Calculated properties

HSE06 hybrid DFT gives Lu₂BiSbO₆ in R3, rhombohedral (remark: doubtful: it includes the strain energy of another functional's geometry) an energy relative to the composition-weighted average of LuBiO₃ and LuSbO₃ in their R3c forms of 6.785 meV atom⁻¹.